Computed values

When the Nᵢ defect in In₂AlN₃ [#36] is calculated with r2SCAN with HSE06 band edges, the zero-phonon line energy E_ZPL for capture of an electron by the defect with charge +2 is 1.48 eV, the Franck-Condon shift dFC for capture of an electron by a center of charge +2 is 0.57 eV, the mean phonon energy ħω for electron capture at q = +2 is 129 meV, the lower bound on the Huang–Rhys factor S for electron capture in charge state +2 is 4.4 and the emission peak energy for radiative electron capture in charge state +2 is 0.91 eV.
We ran r2SCAN with HSE06 band edges on the Oᵢ defect in C-type lutetium pyrosilicate (remark: further charges may be stable) and found that its zero-phonon line energy E_ZPL for capture of an electron by the defect with charge 0 is 3.88 eV and its Franck-Condon shift dFC for capture of an electron by a center of charge 0 is 4.22 eV.
When the Al_{Zn} defect in barium zinc pyrophosphate [#2] is calculated with r2SCAN with HSE06 band edges, the E_ZPL (hole capture, initial charge 0) is 5.33 eV, the lattice relaxation energy for hole capture by the 0 charge state is 1.95 eV, the avg. phonon energy (h⁺ capture at q = 0) is 56 meV, the HR factor S, lower limit (h⁺ capture, charge state 0) is 34.7, the crossing-point barrier for nonradiative multiphonon hole capture by the center in charge state 0 is 1.47 eV and the vertical emission energy for radiative hole capture by the 0 state is 3.38 eV.
When the N_{As} defect in zincblende boron arsenide is calculated with r2SCAN with HSE06 band edges, the E_ZPL (hole capture, initial charge -1) is 1.64 eV, the lattice relaxation energy for hole capture by the -1 charge state is 0.51 eV, the avg. phonon energy (h⁺ capture at q = -1) is 43 meV, the HR factor S, lower limit (h⁺ capture, charge state -1) is 11.8, the crossing-point barrier for nonradiative multiphonon hole capture by the center in charge state -1 is 0.63 eV and the vertical emission energy for radiative hole capture by the -1 state is 1.13 eV.